Simulation summary

## CaPdSn₂ (No. 63)
r²SCAN results
bulk elastic modulus: 65 GPa

## NaBaSb (No. 189)
r2SCAN+rVV10 results
mean atomic volume: 35 Å3/atom

## CoAl₂Se₄ (No. 112)
r2SCAN+rVV10 results
density ρ: 4.37 g/cc
energy above the convex hull of competing phases: 4 meV atom⁻¹
cohesive energy per atom: 4.12 eV atom⁻¹

## KO(110) [Cmce]/AgCuS(010) [Cmcm] interface
r2SCAN+rVV10 with HSE06 band edges results
barrier height for holes going from KO to AgCuS: -0.31 eV
barrier height for electrons going from AgCuS to KO: 2.80 eV